{"formula": "Th4Si3S", "sg": "I4/mmm", "xc": "r2SCAN meta-GGA", "unit-cell volume (16 atoms) [Å³]": 428.0}
{"formula": "trigonal RbLi2ScSb2", "sg": "P-3m1, No. 164", "xc": "AM05", "cell volume (6 atoms) [Å³]": 160.2}